DFT results

[DFT (r2SCAN)] BiPdNb in I4/mmm: E_form = -0.2 eV atom⁻¹